Calculated properties

crystal & symmetry & system & theory & remark & result & expt. \\
\hline
Au$_{2}$Pd & C2/m & - & PBEsol+DMFT & - & Sommerfeld coefficient γ 1.962 mJ/(mol K²) & - \\
beta-SbO2 & C2/c & - & DFT (r2SCAN) & - & constant-volume heat capacity at 50 K 0.34 k_B per atom; constant-volume heat capacity at 100 K 0.94 k_B per atom; constant-volume heat capacity at 200 K 1.80 k_B per atom; constant-volume heat capacity at 298 K 2.27 k_B per atom; constant-volume heat capacity at 600 K 2.77 k_B per atom; constant-volume heat capacity at 1000 K 2.91 k_B per atom & Sb2O4 (phase not stated): heat capacity = 115 J/(mol K) (298 K) \\
G-phase Al$_{12}$Mn & - & - & DFT (r2SCAN) & - & energy above the hull (EAH) 3 meV/atom; cohesive energy per atom 3.63 eV atom⁻¹; total DOS at the Fermi energy 0.29 per eV per atom; γ$_{bare}$ 8.7 mJ/(mol K²); ρ 3.03 g/cm³ & - \\
Y12In3Al & P4/mmm & - & DFT (r2SCAN) & - & energy above the hull (EAH) 43 meV/atom; cohesive energy per atom 4.07 eV atom⁻¹; total DOS at the Fermi energy 0.72 per eV per atom; γ$_{bare}$ 27.2 mJ/(mol K²); ρ 5.21 g/cm³ & - \\
LaRhZnSi2 & I-4m2 & - & DFT (r2SCAN) & - & energy above the hull (EAH) 34 meV/atom; cohesive energy per atom 4.83 eV atom⁻¹; total DOS at the Fermi energy 0.44 per eV per atom; γ$_{bare}$ 5.15 mJ/(mol K²); ρ 6.77 g/cm³ & - \\
Ni2P2Sm & Fmmm, #69 & +3% biaxial strain parallel to (001), zero out-of-plane strain & PBEsol+DMFT & - & Sommerfeld coefficient γ 4.730 mJ/(mol K²) & - \\
Fe$_{3}$Sc$_{2}$Si & P6$_{3}$/mmc & - & PBEsol+DMFT at 600 K with a fixed double counting & - & smaller of the magnetic-ion shares of the valence and conduction band edge states in DMFT, taken as 0 when no gap exists or a wide band sets it 0.00 %; electronic heat capacity coefficient by DMFT 117.6 mJ/(mol K²) & - \\
wurtzite InP & P63mc & - & DFT (r2SCAN) & - & entropy (298.15 K) 63.54 J/(mol K) & InP (F-43m): standard entropy = 59.8 J/(mol K) (298 K) \\
ZnNiCoV & F$\bar{4}$3m & - & DFT (r2SCAN) & - & energy above the hull (EAH) 25 meV/atom; cohesive energy per atom 4.06 eV atom⁻¹; total DOS at the Fermi energy 0.26 per eV per atom; γ$_{bare}$ 2.48 mJ/(mol K²); ρ 8.30 g/cm³ & - \\
CuCN$_{2}$ & Cmcm & - & r²SCAN+rVV10 & - & constant-volume heat capacity at 50 K 12.4 J/(mol K); constant-volume heat capacity at 100 K 30.4 J/(mol K); constant-volume heat capacity at 200 K 54.4 J/(mol K); constant-volume heat capacity at 298 K 66.8 J/(mol K); constant-volume heat capacity at 600 K 83.6 J/(mol K); constant-volume heat capacity at 1000 K 91.6 J/(mol K) & - \\
Al$_{2}$PtCa & Cmcm & - & DFT (r2SCAN) & - & energy above the hull (EAH) 0.0 meV/atom; cohesive energy per atom 4.67 eV atom⁻¹; total DOS at the Fermi energy 0.38 per eV per atom; γ$_{bare}$ 3.60 mJ/(mol K²); ρ 6.01 g/cm³; spin-orbit-corrected formation energy per atom -0.929 eV atom⁻¹ & - \\
Ca$_{4}$SrTe$_{5}$ & I4/mmm & - & r²SCAN+rVV10 & - & phonon contribution to the entropy (T = 50 K) 60 J/(mol K); phonon contribution to the entropy (T = 100 K) 167 J/(mol K); phonon contribution to the entropy (T = 200 K) 317 J/(mol K); phonon contribution to the entropy (T = 298 K) 412 J/(mol K); phonon contribution to the entropy (T = 600 K) 584 J/(mol K); phonon contribution to the entropy (T = 1000 K) 711 J/(mol K) & - \\
Pt$_{4}$Ir$_{2}$W & C2/m & - & DFT (r2SCAN) & - & energy above the hull (EAH) 62 meV/atom; cohesive energy per atom 6.60 eV atom⁻¹; total DOS at the Fermi energy 0.75 per eV per atom; γ$_{bare}$ 12.46 mJ/(mol K²); ρ 21.35 g/cm³; spin-orbit-corrected formation energy per atom -0.164 eV atom⁻¹ & - \\
Pt$_{3}$Ni & P6$_{3}$/mmc & - & DFT (r2SCAN) & - & energy above the hull (EAH) 81 meV/atom; cohesive energy per atom 5.44 eV atom⁻¹; total DOS at the Fermi energy 1.08 per eV per atom; γ$_{bare}$ 10.12 mJ/(mol K²); ρ 18.5 g/cm³; spin-orbit-corrected formation energy per atom -0.012 eV atom⁻¹ & - \\
AgPd$_{2}$Ca$_{2}$ & Immm & - & DFT (r2SCAN) & - & energy above the hull (EAH) 0.0 meV/atom; cohesive energy per atom 3.66 eV atom⁻¹; total DOS at the Fermi energy 0.30 per eV per atom; γ$_{bare}$ 3.55 mJ/(mol K²); ρ 6.11 g/cm³ & - \\
MgO & P6$_{3}$/mmc & - & DFT (r2SCAN) & - & phonon contribution to the entropy (T = 50 K) 0.2 J/(mol K); phonon contribution to the entropy (T = 100 K) 2.8 J/(mol K); phonon contribution to the entropy (T = 200 K) 14.6 J/(mol K); phonon contribution to the entropy (T = 298 K) 27.4 J/(mol K); phonon contribution to the entropy (T = 600 K) 56.8 J/(mol K); phonon contribution to the entropy (T = 1000 K) 81.0 J/(mol K) & MgO (Fm-3m): standard entropy = 6.4 cal/(mol K) (298 K, low-temperature heat capacity) \\
TiGa2Al & I4/mmm & - & DFT (r2SCAN) & - & energy above the hull (EAH) 48 meV/atom; cohesive energy per atom 3.88 eV atom⁻¹; total DOS at the Fermi energy 0.36 per eV per atom; γ$_{bare}$ 3.40 mJ/(mol K²); ρ 5.81 g/cm³ & - \\
SnIn$_{5}$ & R32 & - & DFT (r2SCAN) & - & cohesive energy per atom 2.49 eV atom⁻¹; total DOS at the Fermi energy 0.47 per eV per atom; γ$_{bare}$ 6.66 mJ/(mol K²); ρ 7.20 g/cm³; spin-orbit-corrected formation energy per atom 0.053 eV atom⁻¹ & - \\
Au$_{4}$Pd$_{3}$Ca$_{2}$ & Fmmm & - & DFT (r2SCAN) & - & energy above the hull (EAH) 0.0 meV/atom; cohesive energy per atom 3.98 eV atom⁻¹; total DOS at the Fermi energy 0.29 per eV per atom; γ$_{bare}$ 6.12 mJ/(mol K²); ρ 11.58 g/cm³; spin-orbit-corrected formation energy per atom -0.621 eV atom⁻¹ & - \\
Zn$_{4}$Cu$_{4}$La$_{3}$ & Immm & - & DFT (r2SCAN) & - & energy above the hull (EAH) 43 meV/atom; cohesive energy per atom 3.27 eV atom⁻¹; total DOS at the Fermi energy 0.64 per eV per atom; γ$_{bare}$ 16.7 mJ/(mol K²); ρ 7.21 g/cm³ & - \\
SnNiCu$_{2}$Se$_{4}$ & C2 & - & DFT (r2SCAN) & - & energy above the hull (EAH) 24 meV/atom; cohesive energy per atom 3.56 eV atom⁻¹; total DOS at the Fermi energy 0.11 per eV per atom; γ$_{bare}$ 2.08 mJ/(mol K²); ρ 5.79 g/cm³; spin-orbit-corrected formation energy per atom -0.329 eV atom⁻¹ & - \\
Th$_{2}$YRb$_{3}$Te$_{6}$ & C2/m & - & r²SCAN+rVV10 & - & energy above the hull (EAH) 33 meV/atom; cohesive energy per atom 4.34 eV atom⁻¹; total DOS at the Fermi energy 0.55 per eV per atom; γ$_{bare}$ 15.5 mJ/(mol K²); ρ 5.84 g/cm³; spin-orbit-corrected formation energy per atom -1.458 eV atom⁻¹ & - \\
Cu$_{2}$Fe$_{3}$Ho & P6/mmm & - & PBEsol+DMFT & - & Sommerfeld coefficient γ 77.64 mJ/(mol K²) & - \\
Ni$_{5}$Co$_{3}$B$_{8}$ & Cm & - & PBEsol+DMFT & - & Sommerfeld coefficient γ 27.28 mJ/(mol K²) & - \\
Ga$_{2}$Ti$_{6}$C & Fm$\bar{3}$m & - & PBEsol+DMFT & doubtful: the k-mesh, or the interpolation on it, may be too coarse & Sommerfeld coefficient γ 68.418 mJ/(mol K²) & - \\
AgCo(10$\bar{1}$0) & P$\bar{3}$m1 & 7.0 Å film & PBEsol+DMFT & - & Sommerfeld coefficient γ 43.96 mJ/(mol K²) & - \\
MgHfO3 & R3c & - & DFT (PBEsol) & - & min. optical phonon freq. at Γ (imag. as negative) 158.0 1/cm; linear CTE α$_{avg}$ (300 K) 7.185 ppm/K; thermodynamic Grüneisen parameter γ$_{th}$ at 300 K 1.304; isobaric heat capacity at 300 K 96.10 J/(mol K); entropy (298.15 K) 88.80 J/(mol K) & - \\
Zn$_{2}$TiGe & P4/mmm & on the lattice of HfZn2Ge & PBEsol+DMFT & - & Sommerfeld coefficient γ 4.436 mJ/(mol K²) & - \\
Mo$_{3}$U$_{2}$Si$_{4}$ & P2$_{1}$/c & - & DFT (r2SCAN) & - & energy above the hull (EAH) 0.0 meV/atom; cohesive energy per atom 5.65 eV atom⁻¹; total DOS at the Fermi energy 0.64 per eV per atom; γ$_{bare}$ 13.50 mJ/(mol K²); ρ 9.58 g/cm³; spin-orbit-corrected formation energy per atom -0.506 eV atom⁻¹ & - \\
BaMoSbO6 & P312 & - & r²SCAN+U & - & phonon contribution to the entropy (T = 50 K) 22.5 J/(mol K); phonon contribution to the entropy (T = 100 K) 61.2 J/(mol K); phonon contribution to the entropy (T = 200 K) 134.1 J/(mol K); phonon contribution to the entropy (T = 298 K) 195.3 J/(mol K); phonon contribution to the entropy (T = 600 K) 329.4 J/(mol K); phonon contribution to the entropy (T = 1000 K) 439.2 J/(mol K) & - \\
Pb$_{2}$TlCl$_{5}$ & P2$_{1}$/c & - & r²SCAN+rVV10 & - & phonon contribution to the entropy (T = 50 K) 80.8 J/(mol K); phonon contribution to the entropy (T = 100 K) 174.4 J/(mol K); phonon contribution to the entropy (T = 200 K) 296.8 J/(mol K); phonon contribution to the entropy (T = 298 K) 372.8 J/(mol K); phonon contribution to the entropy (T = 600 K) 510.4 J/(mol K); phonon contribution to the entropy (T = 1000 K) 612.0 J/(mol K) & - \\
HgHf$_{2}$ & I4/mmm & - & DFT (r2SCAN) & - & energy above the hull (EAH) 0.0 meV/atom; cohesive energy per atom 4.56 eV atom⁻¹; total DOS at the Fermi energy 0.70 per eV per atom; γ$_{bare}$ 4.95 mJ/(mol K²); ρ 14.35 g/cm³; spin-orbit-corrected formation energy per atom -0.214 eV atom⁻¹ & - \\